First-principles data

| Crystal | Symmetry | System | Functional | Remark | Result |
|---|---|---|---|---|---|
| Pd12Cu6Se | R-3 | - | r2SCAN | - | ρλ product along the least favorable axis 20.1 ×10⁻¹⁶ Ω m² |
| Bi2ZnF12 | P-1 | - | r²SCAN+rVV10 | - | hole effective mass along a direction 6° from [1−10] 7.4 mₑ; hole effective mass along a direction 12° from [110] 30 mₑ |
| ZrNBr | Pmmn | - | r²SCAN+rVV10 | - | rms vibrational amplitude of zirconium along a single axis at T = 298 K 0.078 angstrom; rms vibrational amplitude of nitrogen along a single axis at T = 298 K 0.084 angstrom; rms vibrational amplitude of bromine along a single axis at T = 298 K 0.137 angstrom |
| BaPF | Cmcm | - | r2SCAN | - | ε2^inter(0.5 eV) 35; ε2^inter(0.75 eV) 6.0; ε2^inter(1 eV) 2.0; ε2^inter(1.25 eV) 0.93; ε2^inter(1.5 eV) 0.51; ε2^inter(2 eV) 0.22 |
| CsAsH | C2/m | - | r²SCAN+rVV10 | - | average electron effective mass 0.74 mₑ |
| SrMgZn11 | C2/m | - | r2SCAN | - | ρλ product along the least favorable axis 18.2 ×10⁻¹⁶ Ω m² |
| RbKHg2F6 | Pmc21 | - | HSE06 | - | computed band gap 2.75 eV |
| Sr6N3HCl2 | P-3m1 | - | r²SCAN shifted to the HSE06 gap | - | long-wavelength refractive index 2.10; ε_inf 4.40; refractive index at 589 nm 2.22; optical birefringence (λ → ∞) 0.024; optical anisotropy Δn (589 nm) 0.037; Abbe coefficient 9.8 |
| K2LaPuO6 | Fm-3m | - | r2SCAN | - | energy offset ΔE to the next same-spin valence band 0.00 eV |
| ordered Ba2Zn0.5Cd0.5 | Cmmm | (001) biaxial strain, ε = -1.5% | HSE06 | - | lowest optical phonon frequency at Γ (imaginary shown as negative) 38.23 cm^-1 |
| Lu2SSe2 | Immm | - | HSE06 | - | computed Eg (direct) 2.312 eV |
| tetragonal CHN | - | at a pressure of 1 GPa | HSE06+BSE | - | binding energy Eb of the lowest-energy direct exciton 4.111 eV; EX (lowest bright state) 5.327 eV; index of refraction at 589 nm (excitons included) 1.662 |
| CuZnAl2GeSi2BN8 | P2 | substitutional Fe on the Al site | r²SCAN, against HSE06's band edges | - | depth ΔE of the deepest defect level from the closer of Ec and Ev 1.39 eV; acceptor ionization energy 2.24 eV |
| K3Bi2ScSe6 | C2/m | - | r²SCAN+rVV10 | - | hull distance 5 meV atom⁻¹; energy of cohesion 3.60 eV per atom; density ρ 5.11 g/cc; ΔEf with SOC -1.192 eV per atom |
| Ga4Ge2As4H5BrCl4 | P3m1 | - | r²SCAN with independent particles and HSE06's gap, where absorption reaches 1 per μm | - | absorption onset (α = 1 μm⁻¹) 1.60 eV |
| film of NdSb(100) [Fm-3m] on Lu(0001) [P63/mmc] | - | - | r²SCAN+rVV10 | - | W_sep 1.86 J m-2; shortest nearest-neighbour distance across the interface 2.98 angstrom; CPD 0.371 eV |
| perovskite Ti3AlC | - | (111) face, terminated by half a layer of C over Ti3Al | r2SCAN | - | γ_surf 2.67 J m-2 |
| CaAc2ZrO6 | P21/c | - | r²SCAN shifted to the HSE06 gap | - | long-wavelength refractive index 1.98; ε_inf 3.94; refractive index at 589 nm 2.02; optical birefringence (λ → ∞) 0.028; optical anisotropy Δn (589 nm) 0.030; Abbe coefficient 45 |
| Ca2NCl | R-3m | - | r2SCAN | - | highest phonon frequency ω_max 520 cm^-1; highest zone-centre LO frequency 519 cm^-1; average phonon frequency ⟨ω⟩ 239 cm^-1; ΘD from the first moment of the phonon DOS 459 K; widest gap in the phonon density of states 0 cm^-1; zero-point vibrational energy 44.5 meV atom⁻¹ |
| Ba2FeRhO6 | Fm-3m | - | r²SCAN+U | - | real part of the relative permittivity at 633 nm 3.6; imaginary relative permittivity (2nk) at 633 nm 5.7 |
| RaPb2P2 | R-3m | - | r²SCAN+rVV10 | - | mh (∥ ab) 0.33 mₑ; effective mass of holes in the c direction 0.29 mₑ |
| NaLiBe2Sb2 | P-3m1 | - | PET-OMat-S (machine-learned potential) | - | Hill shear modulus 19.36 GPa; Hill Young's modulus EH 49.27 GPa; elastic stiffness coefficient c11 106.4 GPa; elastic stiffness coefficient c12 22.96 GPa; elastic stiffness coefficient c13 16.57 GPa; elastic stiffness coefficient c33 38.75 GPa |
| CuScSiS4 | I-4 | (101) surface | r2SCAN | may be polar | γ_surf 0.39 J m-2 |
| Cs3AuF2 | Pmc21 | - | r²SCAN+rVV10 shifted to the HSE06 gap | - | real part of the refractive index for E ∥ a at 589 nm 2.11; index of refraction for b-polarized light (589 nm) 1.96; refractive index nc at 589 nm 1.94 |
| SnIrSe | P21/c | - | r²SCAN shifted to the HSE06 gap | - | refractive index at 589 nm nearly normal to the ab plane 4.36; index of refraction for b-polarized light (589 nm) 4.97; refractive index n at 9° from [100] (λ = 589 nm) 5.06 |
| CoAu3Ni3 | Imm2 | - | PBEsol+DMFT | - | highest long-lived on-site d-electron moment in the paramagnetic (PM) phase 1.588 μ_B; largest instantaneous d-shell moment m_inst 1.849 μ_B |
| MnP3O9 | P212121 | - | r²SCAN+U | - | effective mass of holes in the c direction 4.0 mₑ; hole effective mass along a 8.3 mₑ |
| RbBa3TaO6 | R-3c | - | r2SCAN | - | magnitude of the Ba quadrupole coupling constant 111 MHz; maximum barium nuclear quadrupole resonance (NQR) frequency 55.8 MHz; electric field gradient Vzz at Ta 4.94 ×10²¹ V/m²; Ta quadrupolar asymmetry parameter ηQ 0.00; magnitude of the Ta quadrupole coupling constant 379 MHz; maximum tantalum nuclear quadrupole resonance (NQR) frequency 81.1 MHz |
| ordered W0.5Mo0.5O3 | P21/c | - | r2SCAN | - | electric field gradient Vzz at W -0.73 ×10²¹ V/m²; W quadrupolar asymmetry parameter ηQ 0.84; electric field gradient Vzz at Mo 0.37 ×10²¹ V/m²; Mo quadrupolar asymmetry parameter ηQ 0.90; magnitude of the Mo quadrupole coupling constant 0.195 MHz; maximum molybdenum nuclear quadrupole resonance (NQR) frequency 0.052 MHz |
| KPuGe2Br8 | P-1 | - | r²SCAN+rVV10 shifted to the HSE06 gap | - | long-wavelength refractive index 1.92; ε_inf 3.68; refractive index at 589 nm 1.97; optical birefringence (λ → ∞) 0.105; optical anisotropy Δn (589 nm) 0.125; Abbe coefficient 24 |
| Mg2Ni3Ge | P63/mmc | - | HSE06 | - | computed band gap 0.00 eV |
| Ca3Cu2 | P4/mbm | substitutional Pt on the Cu site, substituted fraction x = 1/12 | LDA | - | electronic DOS in a window of about ±0.4 eV centered on the Fermi energy 0.661 states/eV per atom |